Calculated properties

Q: What does DFT-r2SCAN give for ZnInGaS4 (I-4) (at a temperature of 600 K)?
A: The wavenumber below which vibrational modes carry 50% of the heat current is 43 1/cm and the wavenumber below which vibrational modes carry 90% of the heat current is 70 1/cm.

Task: estimate the DFT-r2SCAN result for RuPS (P21/c) (at a temperature of 600 K).
Answer: wavenumber below which vibrational modes carry 50% of the heat current 113 1/cm and wavenumber below which vibrational modes carry 90% of the heat current 223 1/cm